Calculated properties

compound & functional & Gibbs free energy of grain boundary segregation [eV] & segregation energy at the most favorable site [eV] & misfit volume ΔV [Å³] \\
\hline
Au alloyed with Sc (T = 750 K) & DFT-r2SCAN & -0.184 & -0.176 & 1.722 \\
Co alloyed with Pb (T = 500 K) & DFT-r2SCAN & -1.178 & -1.489 & 11.805 \\
Pt alloyed with Cu (T = 500 K) & DFT-r2SCAN & 0.078 & -0.037 & -3.27 \\
Cu alloyed with I (T = 600 K) & DFT-r2SCAN & -1.27 & -1.49 & 16.4 \\